First-principles data

CaLa2Ni4Ga2 (space group C2/m, no. 12) | DFT (r2SCAN) | elastic constant (C46): 6.7 GPa
cubic ZrOS, aluminum-for-zirconium substitution | DD-RSH-CAM (remark: further charges may be stable) | transition level above valence band (0/-1): 0.65 eV | transition level below conduction band (0/-1): 3.19 eV
diamond (C), interstitial nitrogen atom, at the defect's most favorable μ limit | r2SCAN with HSE06 band edges | formation energy with Fermi level in mid gap: 10.83 eV
Ag3(NO3)2(N3) (space group Cmc21, no. 36), (110) face, outermost layer O, subsurface O, N (out of AgNO), AgO (out of AgNO) and AgNO2, from the bulk band edges | DFT (r2SCAN) | surface electron affinity: 4.1 eV
Zr2Sb (space group I4/mmm, no. 139) | DFT (r2SCAN) | unscreened plasma energy of free electrons: 3.65 eV | least unscreened plasma energy over polarisations: 2.54 eV | lowest plasmon: 17.51 eV | plasmonic quality −ε1/ε2 at 633 nm: 0.21 | sunlight absorbed by an opaque piece: 45 % | daylight through a 10 nm film: 33 %
RbTi2Br9 (space group P2/c), interstitial Ti, in equilibrium with the phases into which the crystal would decompose | r2SCAN+rVV10 with HSE06 band edges (remark: further charges may be stable) | formation energy with Fermi level in mid gap: 0.38 eV
P4/nmm SrHBr(001) on Pnnm RuAs2(101) | r2SCAN+rVV10 with HSE06 band edges | valence offset (film less substrate): -2.13 eV | conduction offset (film less substrate): 1.65 eV
La2Mo3O12 (space group P-421m, no. 113) | DFT (r2SCAN) | shear modulus: 22.1 GPa | Young's modulus: 58.0 GPa | Poisson ratio: 0.31 | density: 3.90 g/cm³ | hydrostatic bulk modulus: 51.5 GPa | universal anisotropy index: 0.14; vs experiment: La2Mo3O12 (C2/c): density = 4.77 g/cm³ (289 K)
TiSb3S8 (space group R-3m, no. 166), evaluated at temperature T = 600 K | r2SCAN+rVV10 | frequency below which heat is carried (50%): 37 cm-1 | frequency below which heat is carried (90%): 107 cm-1
CuNiPt2O6 (space group Cmmm, no. 65) | r2SCAN+U (remark: elastically unstable) | density: 9.59 g/cm³
WCoP2 (space group P63/mmc), (10-14) surface, ending in P over P and W2Co2 | DFT (r2SCAN) | outer atoms move out from slab middle (P): -0.02 Å
NaCaMgCrSi4O12 (space group C2, no. 5) | r2SCAN+U | energy above hull: 0.0 meV/atom | density: 3.43 g/cm³
HgAs2S4 (space group C2/m, no. 12) | hybrid DFT (HSE06) | calculated band gap: 2.0 eV
C24H26Cl2N4O12 (space group P2/c, no. 13) | r2SCAN+rVV10 | volume: 9 Å³/atom
NaBS2O8 (space group P2/c), Si on B's site, in the growth that favours it most | r2SCAN with HSE06 band edges | formation energy with Fermi level in mid gap: 2.36 eV
PtCoO2(01-12)/Ba3P4(110) | r2SCAN+rVV10 with HSE06 band edges (remark: this method failed a lab check: a barrier's change between two metals on one substrate) | electron barrier: 0.724 eV | hole barrier: 0.346 eV
Cr(110)–1L SnSe interface | r2SCAN+rVV10 (remark: the sheet didn't stay whole) | unrelaxed work of separation: 4.260 J/m² | work function of the contact: 5.012 eV | change of vacuum level on adding the sheet: 0.343 eV
Sc2HfPt2 (space group P4/mbm, no. 127) | DFT (r2SCAN) | mean Bader charge (Sc): 1.63 e | mean Bader charge (Hf): 0.99 e | mean Bader charge (Pt): -2.12 e
Y2Ag2Se3S (space group Cm, no. 8) | DFT (r2SCAN) | rms displacement along one axis at 0 K (Ag): 0.052 Å | rms displacement along one axis at 0 K (Y): 0.042 Å | rms displacement along one axis at 0 K (Se): 0.043 Å | rms displacement along one axis at 0 K (S): 0.053 Å
wurtzite-derived Mg2PN3 | DFT (r2SCAN) | shear modulus: 94 GPa | Young's modulus: 237 GPa
KYB12 (space group Fm-3m, no. 225) | DFT (r2SCAN) | states at the Fermi level per eV per atom of its element (Y 4d): 0.14 | states at the Fermi level per eV per atom of its element (B 2p): 0.041
monoclinic Ga2O3, fluorine–nitrogen defect pair (F_O–N_O) | hybrid DFT (HSE06) | binding energy (positive if they attract) (Fermi level at mid-gap): 0.34 eV | binding energy (positive if they attract) (Fermi level at the conduction band's bottom): 0.73 eV | binding energy (positive if they attract) (between neutral defects): 2.44 eV
W4Pd5Pt3 (space group C2, no. 5) | EAM (force field) | lowest optical phonon at the zone centre (negative if imaginary): 51.63 cm⁻¹
ErRuIr (space group Imma) | DFT (r2SCAN) | formation energy: -0.7 eV/atom